According to PET-MAD-S 1.6 (machine-learned potential), tetragonal WNi<sub>5</sub>Al<sub>4</sub> [P4/mmm, #123] has a unit cell volume (10 atoms) of 119.3 Å³.
At the optB86b-vdW level, pyrite ferrous disulfide [Pa-3, #205] shows a unit cell volume (Z = 4) of 156.1 Å³.
At the r2SCAN+D3(BJ) level, monoclinic ordered MoSSe<sub>0.5</sub>Te<sub>0.5</sub> [Cm, #8] shows a cell volume (12 atoms) of 242.1 Å³.
At the PBE+U level, orthorhombic Na<sub>2</sub>TiCr<sub>2</sub>O<sub>7</sub> [Fmmm, #69] shows a volume of the unit cell (96 atoms) of 1098 Å³.
At the PET-MAD-S 1.6+D3(BJ) (machine-learned potential) level, hexagonal NaSnP [P6<sub>3</sub>mc, #186] shows a volume of the conventional unit cell of 147.6 Å³, a number of atoms in the cell of 6 and a volume per atom of 24.61 Å³.
At the DFT-LDA level, CdSnTe2 [P4/mmm] shows a unit cell volume (4 atoms) of 114.0 Å³.
At the r2SCAN meta-GGA level, CsCl-type AlCo shows a conventional cell volume of 22.46 Å³ and a number of atoms in the cell of 2.
According to r2SCAN+U, AgPuF6 (silver plutonium fluoride) [R-3, No. 148] has a cell volume (hexagonal axes) of 442.3 Å³ and a number of atoms in the cell of 24.